Simulation summary

Calculations on Pd4VNb [C2/m] with r2SCAN meta-GGA yield a bulk modulus of 191 GPa.
Calculations on Ge2Se3S [Cm] with r2SCAN and r2SCAN+rVV10 (remark: signs depend on the cell's orientation) yield an electrons' part of the Pockels coefficient (r33) of -0.75 pm/V, an electrons' part of the Pockels coefficient (r11) of 0.78 pm/V, an electrons' part of the Pockels coefficient (r42) of 0.27 pm/V, an electrons' part of the Pockels coefficient (r31) of 0.20 pm/V, an electrons' part of the Pockels coefficient (r23) of 0.17 pm/V and an electrons' part of the Pockels coefficient (r51) of 0.00 pm/V.
With MS1, we obtain for Tl2LaCsI6 [R3] an energy of formation of -1.33 eV/atom.
With r2SCAN meta-GGA, we obtain for Ga2InAu2 [P21/m] a permittivity at 633 nm (ε1) of -19 and a permittivity at 633 nm (ε2) of 27.
With r2SCAN meta-GGA, we obtain for Ga3Zn4PdBa2 [P-4m2] a plasma frequency of 4.28 eV, a rms Fermi velocity of 5.86 ×10⁵ m/s, a resistivity times mean free path of 16.7 ×10⁻¹⁶ Ω m², a lowest plasma frequency of 2.98 eV, a highest plasma frequency of 4.80 eV and a resistivity times mean free path along best axis of 13.3 ×10⁻¹⁶ Ω m².
Calculations on tungsten(IV) oxide (WO2) [Pbcn] with r2SCAN meta-GGA yield a lattice constant a of 4.906 Å, a lattice constant b of 5.696 Å, a lattice constant c of 4.718 Å, a density of 10.87 g/cm³, a mean distance to the nearest neighbour of 2.003 Å and a mean distance from W to its 6 nearest neighbours of 2.028 Å. In the lab, WO2 (MoO2 type, monoclinic, P21/c) shows a density of 10.82 g/cm³ (X-ray).
With r2SCAN+rVV10 shifted to the HSE06 gap, we obtain for Au2Rb2TeSe [Amm2] a calculated onset above band gap of 0.56 eV, an onset of direct absorption at 10 per μm of 3.44 eV, a direct absorption at 589 nm of 0.00 per μm and an efficiency of an ideal solar cell 0.5 μm thick by direct absorption of 3.8 %.
Calculations on a random solid solution of SnxCr1−xSe2 (x = 0.857) [P-3m1] with r2SCAN+rVV10 yield an energy of formation of -0.46 eV/atom.
With r2SCAN+rVV10 with HSE06 band edges, we obtain for N replacing Te in Mg3Te2Se [Cc] (site 4a at 0.39 0.25 0.64) (remark: further charges may be stable) a zero phonon line (electron capture at charge 0) of 2.39 eV, a relaxation energy (electron capture at charge 0) of 0.40 eV, a mean phonon energy (electron capture at charge 0) of 27 meV, a lower bound on the Huang Rhys factor (electron capture at charge 0) of 15.2, a classical barrier to nonradiative capture (electron capture at charge 0) of 2.44 eV and an emission peak if radiative (electron capture at charge 0) of 1.99 eV.
With r2SCAN meta-GGA, we obtain for IrSr2Cs2O6 [C2/m] an energy of formation of -1.87 eV/atom.
With r2SCAN meta-GGA, we obtain for Ga2Pt5Fe [Cmmm] an electrons per atom (filled shells, Fe 3d) of 6.4, a band centre from the Fermi level (filled shells, Fe 3d) of -3.82 eV, an electrons per atom (filled shells, Pt 5d) of 9.0, a band centre from the Fermi level (filled shells, Pt 5d) of -3.63 eV, an electrons per atom (filled shells, Ga 4s) of 1.3 and a band centre from the Fermi level (filled shells, Ga 4s) of -7.12 eV.
With r2SCAN+U shifted to the HSE06 gap, we obtain for Cr4Li3O8 [R-3m] a refractive index at long wavelengths of 2.22, an electronic permittivity of 4.91, a refractive index at 589 nm of 3.02, a birefringence at long wavelengths of 0.421, a birefringence at 589 nm of 1.757 and an onset of direct absorption at 1 per μm of 2.05 eV.
Calculations on CdHgSSe [P3m1] (-2.4% biaxial strain in the (0001) plane) with MACE-MPA-0 (machine-learned potential) yield a lowest optical phonon at the zone centre (negative if imaginary) of 29.66 cm⁻¹.
With r2SCAN+rVV10, we obtain for HgCeTlSe3 [Cmcm] an energy of formation of -1.12 eV/atom.
Calculations on a (110) slab of chalcopyrite lithium aluminum ditelluride (15.7 Å film) with DFT-LDA yield a surface electron affinity of 3.78 eV.
Calculations on In3Cu2 [P-3m1] (on the lattice of Pd2In3) with N12 yield a density of states within about 0.2 eV of the Fermi level of 0.403 states/eV per atom.